At the r2SCAN+rVV10 level, the Al(111)/NiSi(111) interface shows a work of separation of 3.06 J m-2, a shortest distance across the interface of 2.26 angstrom and a Φ(Al) − Φ(NiSi) of -0.39 eV.
According to r2SCAN+rVV10, the SrTiO₃(110)/cubic La₂O₃(110) interface has a work of separation of 1.80 J m-2, a shortest distance across the interface of 1.89 angstrom and an interface dipole (ID) of 1.70 eV.
According to r2SCAN+rVV10, the KMgF₃(110)/La₂TiO₅(001) interface has a work of separation of 1.07 J m-2, a shortest distance across the interface of 2.04 angstrom and an interface dipole (ID) of 1.16 eV.
According to r2SCAN+rVV10, the V₃B₄(001)/BaI₂(100) interface (remark: this method failed a lab check: work of separation) has a work of separation of 0.817 J m-2.
According to r2SCAN+rVV10, the NdSe(100)/Au(111) interface has a work of separation of 1.95 J m-2, a shortest distance across the interface of 2.87 angstrom and a Φ(NdSe) − Φ(Au) of -2.75 eV.
According to r2SCAN+rVV10, the hexagonal Si₃N₄(0001)/HgF₂(111) interface has a work of separation of 3.08 J m-2, a shortest distance across the interface of 1.60 angstrom and an interface dipole (ID) of -0.34 eV.
According to r2SCAN+rVV10, the BaSiO₃(001)/AlP(100) interface has a work of separation of 1.34 J m-2, a shortest distance across the interface of 1.77 angstrom and an interface dipole (ID) of -2.92 eV.
According to r2SCAN+rVV10, P-4m2 AlGaAs2(001) [zincblende (100)] on I-42m Cu2CdSnS4(001) has a work of separation of 1.20 J m-2, a shortest distance across the interface of 2.34 angstrom and an interface dipole (ID) of 0.615 eV.
According to r2SCAN+rVV10, the SrTiN₂(001)/Li₃NbO₄(100) interface has a work of separation of 0.916 J m-2, a shortest distance across the interface of 2.18 angstrom and an interface dipole (ID) of -1.77 eV.
At the r2SCAN+rVV10 level, the Zn₂PN₃(100)/KDyS₂(10-14) interface shows a work of separation of 0.919 J m-2, a shortest distance across the interface of 2.35 angstrom and an interface dipole (ID) of 0.707 eV.
According to r2SCAN+rVV10, the PtSn(10-11)/TiGe₂(001) interface has a work of separation of 2.67 J m-2, a shortest distance across the interface of 2.39 angstrom and a Φ(PtSn) − Φ(TiGe₂) of 0.642 eV.
At the r2SCAN+rVV10 level, the CdTe(110)/InGaSb₂(100) [zincblende (110)] interface shows a work of separation of 0.94 J m-2, a minimum film–substrate interatomic distance of 2.77 angstrom and an interfacial dipole step Δ_dip of 0.08 eV.
According to r2SCAN+rVV10, the ErSb(100)/cubic TaN(100) interface has a work of separation of 1.48 J m-2, a shortest distance across the interface of 2.47 angstrom and a Φ(ErSb) − Φ(TaN) of 1.02 eV.
According to r2SCAN+rVV10, P6/mmm SrPd5(0001) on P63/mmc Zn(0001) has a work of separation of 3.13 J m-2, a shortest distance across the interface of 2.55 angstrom and a Φ(SrPd₅) − Φ(Zn) of 0.922 eV.
According to r2SCAN+rVV10, TiN(001) on Al2O3(0001) (corundum structure) (remark: this method failed a lab check: a work of adhesion's change between two substrates) has a work of separation of 1.10 J m-2, a metal–substrate work of adhesion W_a (not exceeding 2σ_metal) of 1.10 J m-2 and a contact angle θ of 112 °.
At the r2SCAN+rVV10 level, the V₂C(110)/ZnAl₂S₄(110) interface (remark: this method failed a lab check: work of separation) shows a work of separation of 2.79 J m-2.
According to r2SCAN+rVV10, the HfS₂(0001)/Li₂Se(111) interface has a work of separation of 0.282 J m-2, a shortest distance across the interface of 2.83 angstrom and an interface dipole (ID) of 0.594 eV.
At the r2SCAN+rVV10 level, Im-3m Fe(110) on I-42d AgGaSe2(110) (remark: this method failed a lab check: work of separation) shows a work of separation of 2.07 J m-2.
At the r2SCAN+rVV10 level, the monoclinic MoO₂(010)/CaMg₂Bi₂(0001) interface (remark: this method failed a lab check: work of separation) shows a work of separation of 1.07 J m-2.
According to r2SCAN+rVV10, C2/c SrAl4O7(100) on P63/mmc InSe(0001) has a work of separation of 0.292 J m-2, a shortest distance across the interface of 3.13 angstrom and an interface dipole (ID) of -0.211 eV.
At the r2SCAN+rVV10 level, R-3m RbHoSe2(10-14) on R-3m Th3N4(0001) shows a work of separation of 0.735 J m-2, a shortest distance across the interface of 2.26 angstrom and an interface dipole (ID) of -0.179 eV.
According to r2SCAN+rVV10, the tetragonal YSi₂(103)/BaGeO₃(001) interface (remark: this method failed a lab check: work of separation) has a work of separation of 0.679 J m-2.
At the r2SCAN+rVV10 level, Pmn21 AgCu2PS4(010) on I-42d CuAlS2(101) shows a work of separation of 0.507 J m-2, a shortest distance across the interface of 2.23 angstrom and an interface dipole (ID) of -0.232 eV.
At the r2SCAN+rVV10 level, the Al(100)/MgS(100) interface (remark: this method failed a lab check: work of separation) shows a work of separation of 0.412 J m-2.